First-principles data

LuBiO3 (Pnma) by r²SCAN -> cell volume V (20 atoms) 288.1 Å³